DFT results

[r²SCAN+rVV10] TlCuS in #129: magnetization M = 0.00 Bohr magnetons per atom
[r²SCAN+rVV10] SnO·2H₂O in #36: magnetization M = 0.00 Bohr magnetons per atom